With AK13, we obtain for SrAl$_2$Po$_4$ (I422, #97) a calculated energy gap of 1.69 eV. With HISS, we obtain for Au$_8$Ga$_2$Sb (C2/m, #12) a calculated energy gap of 0.00 eV. With r2SCAN, we obtain for Y5Sb4S (R-3m) a calculated energy gap of 0.00 eV. Calculations on C$_2$H$_6$ClN$_3$OS (P2$_1$/c, #14) with r2SCAN+rVV10 yield a calculated energy gap of 3.88 eV. With LDA, we obtain for C$_7$H$_3$F$_2$N (P2$_1$/m, #11) (at 1 GPa) a calculated energy gap of 3.11 eV. With LDA, we obtain for ZrTaC2 (R-3m) a calculated energy gap of 0.00 eV. With r2SCAN+rVV10, we obtain for SrPtSi (P213) a calculated energy gap of 0.00 eV. With HSE06, we obtain for CsCuPTe$_2$Se (P2$_1$/c, #14) a calculated energy gap of 1.96 eV. Calculations on RbCeSe$_2$ (R$\bar{3}$m, #166) with r2SCAN+rVV10 yield a calculated energy gap of 0.99 eV. With HSE12s, we obtain for CsRb$_4$Br$_5$ (Immm, #71) a calculated energy gap of 5.44 eV. Calculations on Sr$_6$Ag$_2$Ga (Fmmm, #69) with r2SCAN yield a calculated energy gap of 0.00 eV. With r2SCAN, we obtain for Sc$_3$VCo$_4$ (R$\bar{3}$m, #166) (same cell size and shape as Sc$_3$VRu$_4$) (remark: doubtful) a calculated energy gap of 0.00 eV. Experiment gives unstrained HfS3 (ZrSe3 type, P21/m) an optical gap of 2.8 eV (optical absorption). With HSE06+D3, we obtain for hafnium trisulfide (P2$_1$/m, #11) ([100] axis strained uniaxially by -3%) a calculated energy gap of 1.87 eV. With HSE06, we obtain for GaCr$_3$S$_6$ (P3m1, #156) a calculated energy gap of 0.50 eV. With r2SCAN+rVV10, we obtain for cesium guanidinate (Pnma, #62) a calculated energy gap of 4.72 eV. With HSE06, we obtain for InAlPAs (Pmc21) (on the lattice of InAlPSb) a calculated energy gap of 1.08 eV. Calculations on Na$_2$Mn$_2$Se$_3$ (C2/c, #15) with HSE06 yield a calculated energy gap of 2.99 eV. Calculations on Sc11Mg9Rh4 (Cmmm) with r2SCAN yield a calculated energy gap of 0.00 eV. Calculations on cesium hexachloroselenate (Fm$\bar{3}$m, #225) with HSE06 yield a calculated energy gap of 3.28 eV. Calculations on C$_{24}$H$_{40}$O$_2$ (P$\bar{1}$, #2) with HSE06 yield a calculated energy gap of 5.42 eV. Calculations on InSbS (Cm, #8) with HSE06 yield a calculated energy gap of 1.29 eV. With r2SCAN0, we obtain for Na$_2$BrI (P4/mmm, #123) a calculated energy gap of 6.08 eV. Calculations on lithium hexafluoroantimonate (R$\bar{3}$, #148) with GW (G0W0@r2SCAN) yield a calculated energy gap of 10.60 eV. Calculations on Ga7AlAs8 (F-43m) with GW (G0W0@r2SCAN) yield a calculated energy gap of 1.55 eV.